TaNbN2 (space group P-62m) was studied in DFT (PBEsol), where its unit cell volume equals 127.7 Å³, its number of atoms in the cell equals 12 and its volume per atom equals 10.64 Å³.
cubic CaLaRh2 (space group Fm-3m) was studied in DFT (r2SCAN), where its conventional cell volume equals 339.2 Å³, its number of atoms in the cell equals 16 and its volume per atom equals 21.20 Å³.
Within HSEsol+SOC, Pt2InZn (space group Pmmm) is found to have a unit-cell volume (4 atoms) of 61.84 Å³.
Within rev-vdW-DF2, Tl2O (space group R-3m) is found to have a cell volume V (hexagonal axes) of 419.8 Å³ and a number of formula units Z of 6.